NaAlSiO4 [#198] / r2SCAN meta-GGA (remark: has imaginary modes) / static dielectric constant: 6.3; vs measured: NaAlSiO4 (nepheline, P63): static permittivity = 6.82 (natural mineral)
Au10InSn [#12] / r2SCAN+SOC / near-Fermi-level density of states (DOS, window half-width ≈ 0.4 eV): 0.300 states/eV per atom
Tl3Sc(BO3)2 [#164] / r2SCAN with spin–orbit coupling / r²SCAN energy gap with spin-orbit interaction: 2.38 eV
LaBO3 [Pnma] / r2SCAN meta-GGA / formation energy: -3.35 eV per atom